First-principles data

| formula | symmetry | functional | result |
|---|---|---|---|
| Rb4Mg4BiAs3 | I4mm | HSE06 | unit cell volume (Z = 2) 738.4 Å³ |
| ScPd4ZnIn2 | Immm | r2SCAN | unit cell volume (Z = 4) 534.8 Å³ |
| RuV₃ | Immm | MS-PBEl | unit cell volume (8 atoms) 105.9 Å³ |
| NbTiPb₂O₆ | P4/mmm | PET-OMat-S (machine-learned potential) | unit cell volume (10 atoms) 132.7 Å³ |
| InSCl | R3m | HSE06+D3 | unit cell volume (hexagonal axes) 213.6 Å³; number of formula units Z 3 |
| FeLi₂O₃ | C2/m | r2SCAN+U | cell volume V 205.9 Å³; number of atoms in the cell 24; volume per atom 8.580 Å³ |
| AlGaCu | Fmmm | PBEsol | volume of the unit cell (24 atoms) 352.0 Å³ |
| Ni₅Lu | P6/mmm | PET-OMat-S (machine-learned potential) | unit cell volume 79.01 Å³; number of atoms in the cell 6; volume per atom 13.17 Å³ |
| MgSiN2 | Pmc21 | r2SCANh | unit-cell volume 84.00 Å³; number of formula units Z 2 |
| Nb (niobium) | - | PET-OMat-S (machine-learned potential) | volume of the conventional unit cell 36.58 Å³; number of atoms in the cell 2; volume per atom 18.29 Å³ |
| DyVO4 | I41/amd | AM05 | cell volume 316.3 Å³; number of atoms in the cell 24 |
| AlGe₂N₃ | Pca2₁ | r2SCAN | unit cell volume (72 atoms) 918.7 Å³ |
| AlGaMgTe₂Se₂ | P1 | r2SCAN+rVV10 | conventional cell volume (Z = 1) 199.8 Å³; volume per atom 28.54 Å³ |
| Sr₃SeTeS | C2/m | PET-OMAD-S (machine-learned potential) | cell volume (Z = 4) 737.7 Å³ |
| Ga₂Cs₂Cl₃F₃ | R3m | PBE | unit cell volume (hexagonal axes) 750.9 Å³; number of atoms in the cell 30 |
| NiNaRbAs₂ | Cmcm | r2SCAN | volume of the conventional unit cell 483.2 Å³; number of formula units Z 4 |